Simulation summary

Na3Np2VSe6 (C2/m) by r2SCAN meta-GGA => D(EF) 0.18 per eV per atom
Pd8Pt4Y (I4/mmm) by r2SCAN meta-GGA => D(EF) 1.06 per eV per atom
Ba2PdSr (Immm) by r2SCAN+rVV10 => D(EF) 0.50 per eV per atom
AgGe2MgSr (I-4m2) by r2SCAN meta-GGA => D(EF) 0.22 per eV per atom
InMg2Sc3 (P-3m1) by r2SCAN meta-GGA => D(EF) 0.78 per eV per atom
LaPRh2 (Cmcm) by r2SCAN meta-GGA => D(EF) 0.46 per eV per atom
BCaRh2Zn2 (P4/mmm) by r2SCAN meta-GGA => D(EF) 0.35 per eV per atom
ZrMn6Al6 (Imm2) by r2SCAN meta-GGA => D(EF) 0.38 per eV per atom
Fe2NbV (P4/mmm) by r2SCAN meta-GGA => D(EF) 0.74 per eV per atom
Y4RhIr3 (P4/mmm) by r2SCAN meta-GGA => D(EF) 0.30 per eV per atom
CaCoLaMg2 (P4/mmm) by r2SCAN meta-GGA => D(EF) 0.54 per eV per atom
Pt3Zn5 (Cmmm) by r2SCAN meta-GGA => D(EF) 0.22 per eV per atom